DFT results

ZnBe3Te4 (No. 215) | r2SCAN | electronic dielectric constant 7.11 | ε_ionic 1.72 | index of refraction 2.67 | linear birefringence 0.000 | electronic zero-frequency reflectivity R(0) 0.207 | electronic polarisability 30.9 Å³ per formula unit
Ag2Co3(P2O7)2 (No. 2) | HSE06 | electronic dielectric constant 3.15 | index of refraction 1.77 | linear birefringence 0.022 | electronic zero-frequency reflectivity R(0) 0.078 | electronic polarisability 26.2 Å³ per formula unit